Formula; Symmetry; System; experimental value; Method; Result
HfTaTeSSe2; Pm; +1.2% biaxial strain in the (001) plane; -; HSE; calculated band gap 0.0 eV
KAgSe2; P4/mbm; -; -; HSE; calculated band gap 1.1 eV
Sr2AuIn2; Amm2; -; -; r²SCAN; "nearest neighbours (Au–In) 2.85 Å; nearest neighbours (Sr–Au) 3.35 Å"
FeGe2; Fm-3m, no. 225; -; FeGe2 (tetragonal, I4/mcm): density 7.7 g/cm³; r²SCAN; "density 6.92 g/cm³; energy above competing phases 244 meV/atom; cohesive energy 3.93 eV/atom; states at Fermi level 0.53 per eV per atom"
Cl2HK3; Immm, no. 71; -; -; r²SCAN+rVV10; "electron density of states mass 2.7 m_e; effective density of conduction states at 300 K 1.1e+20 per cm³; distance to the next conduction band 0.53 eV; hole mass 4.9 m_e; hole density of states mass 7.4 m_e; effective density of valence states at 300 K 5.1e+20 per cm³"
MoNi5; Cmmm; -; -; r²SCAN+SOC; volume 11 Å³ per atom
FeNbTe2; Pmna, no. 53; -; -; r²SCAN+rVV10; "nearest neighbours (Fe–Fe) 2.41 Å; nearest neighbours (Fe–Te) 2.61 Å; nearest neighbours (Fe–Nb) 2.67 Å"
FeKLu2O6; R-3, no. 148; -; -; GGA-PBEsol; "density 6.631 g/cm³; mean distance to the nearest neighbour 1.995 Å; lattice constant a 5.813 Å; lattice constant c 13.88 Å; mean distance from the Lu site to its 6 nearest neighbours 2.211 Å"